DFT results

At the r2SCAN meta-GGA level, orthorhombic Ni5Cr3 [Cmmm] shows a ΔE_hull of 34 meV per atom, an energy of cohesion of 4.18 eV per atom, a DOS(EF) of 0.95 per eV per atom, a Sommerfeld parameter γ from the bare DOS at EF of 17.92 mJ/(mol K²) and a calculated density of 8.21 g/cc.
According to PBEsol+DMFT, hexagonal ordered Hf0.5Ti0.5B2 [P6/mmm] (superlattice with 2/2 periodicity) has a Sommerfeld coefficient γ of 0.915 mJ/(mol K²).
According to r2SCAN meta-GGA, monoclinic CaNb2O11P2 [C2/c] has a S_vib(50 K) of 16 J/(mol K), a S_vib(100 K) of 64 J/(mol K), a S_vib(200 K) of 174 J/(mol K), a S_vib(298 K) of 270 J/(mol K), a S_vib(600 K) of 491 J/(mol K) and a S_vib(1000 K) of 678 J/(mol K).
At the PBEsol+DMFT level, trigonal VHf2CN2 [P3m1] shows a Sommerfeld coefficient γ of 7.050 mJ/(mol K²).